Simulation summary

With r2SCAN, we obtain for Ne_i in Mo4N3 (Imm2, No. 44) (remark: in a cell of 21 atoms) a Ne–host binding energy for a single guest atom of -7.55 eV and an excess volume of the cell with one added Ne atom over the pristine cell of 15.2 Å^3.